Calculated properties

[Boltzmann equation in r2SCAN] BaSb2O6 (space group Cmcm): r2SCAN BTE coherent share of κ_lat at room temperature = 7.51 %, ratio of maximum to minimum directional lattice thermal conductivity at room temperature from the Boltzmann transport equation with the r2SCAN functional = 1.87, lowest directional κ_L at room temperature (r2SCAN, phonon BTE) = 4.82 W/(m K), average phonon linewidth-to-frequency ratio at room temperature from the Boltzmann transport equation with r2SCAN = 1.44 %, κ_l,avg at room temperature (r²SCAN) = 6.24 W/(m K)
[DFT (r2SCAN)] Sc3NiC4 (space group Immm): Sc phonon band center = 270 cm-1, Ni phonon band center = 234 cm-1, C phonon band center = 556 cm-1
[r2SCAN+D3(BJ)] PtNiO4 (space group P2/m): formation energy from the elements = -0.7 eV per atom
[DFT (r2SCAN)] ScNi9Sn2 (space group P4/mmm), 119Sn Mössbauer spectrum: chemical isomer shift of tin relative to SnO2 or CaSnO3 = 1.40 mm/s, Sn Mössbauer ΔE_Q = -0.03 mm/s, electric field gradient V_zz at Sn = 0.37 ×10²¹ V/m², (V_xx − V_yy)/V_zz at the Sn site = 0.00
[MACE-MPA-0 (machine-learned potential)] Sc2PO (space group R-3m): bulk modulus K = 100 GPa
[GW (G0W0 from r2SCAN)] BaTe (space group Pm-3m): theoretical minimum direct energy gap = 2.22 eV, Z_VBM = 0.78, renormalisation factor Z at the conduction-band minimum = 0.80, bandgap calculated with spin–orbit coupling (SOC) = 1.92 eV, theoretical smallest direct gap including spin–orbit coupling (SOC) = 2.05 eV
[DFT (r2SCAN)] cubic Cu3N, (210) surface plane, Cu termination above Cu2N: vacuum work function = 4.9 eV [measured: Cu3N (Pm-3m): work function 5.06 eV]
[optB86b-vdW] ZnFeSb (space group P4/nmm), lattice parameters set to CuFeSb values: theoretical bandgap energy = 0.0 eV
[r2SCAN+rVV10] NaBi2USe6 (space group R3): magnetisation μ_0M = 0.040 T
[DFT (r2SCAN)] La2Ir4SbAs3 (space group P-4m2): cell volume per atom = 19 Å³/atom
[DFT-PBEsol] Al2O3 (space group P6_3/mmc), P = 4 GPa: lowest ω_opt(Γ) (< 0 if imaginary) = 156.4 cm-1, isotropic average of the lattice thermal conductivity tensor at room temperature = 19.19 W/(m K), basal-plane (⊥ c) lattice thermal conductivity at room temperature = 18.66 W/(m K), κ_L along the c axis at room temperature = 20.25 W/(m K), average lattice thermal conductivity of the isotopically pure crystal at room temperature = 19.21 W/(m K) [measured: Al2O3 (R-3c) at ambient pressure: thermal conductivity 29 W/(m K) (density 3800 kg/m3); Al2O3 (corundum, R-3c) at ambient pressure: thermal conductivity 0.3 W/(cm K) (in the basal plane, 298 K); Al2O3 (α, corundum, R-3c): thermal conductivity 33 W/(m K) (single crystal, along c, undoped)]
[r2SCAN+U] Li2Mn3RhO8 (space group C2/m): theoretical minimum direct energy gap = 0.99 eV